Simulation summary

Task: estimate the r2SCAN+U result for CaVF6 (space group C2/m).
Answer: E_VBM − E_VBM(opposite spin) 2.73 eV and fully spin-polarised energy range at the bottom of the conduction band 0.72 eV

Q: What does r2SCAN+U give for CrPaOsO6 (chromium protactinium osmium oxide) (space group P-31c)?
A: The E_VBM − E_VBM(opposite spin) is 0.50 eV and the fully spin-polarised energy range at the bottom of the conduction band is 0.98 eV.